Simulation summary

r2SCAN+rVV10 run on cubic Si3As2O9 (No. 217) finished: E_form = -2.42 eV/atom
GGA-PBEsol run on cubic MoCu2Al (No. 216) finished: E_form = 0.19 eV/atom
r²SCAN run on rhombohedral Ga4Hf3O12 (No. 146) finished: E_form = -2.78 eV/atom
HSE06+D3 run on rhombohedral thallium metavanadate (No. 148) finished: E_form = -1.84 eV/atom
r2SCANh run on rhombohedral Li4MgNi3O8 (No. 166) finished: E_form = -1.79 eV/atom
GGA-PBEsol run on AlNbC (R3m) finished: E_form = -0.28 eV/atom
r²SCAN run on monoclinic Ba(O2)3 (No. 15) finished: E_form = -0.83 eV/atom
r²SCAN run on orthorhombic RbMoReAs2 (No. 38) finished: E_form = -0.38 eV/atom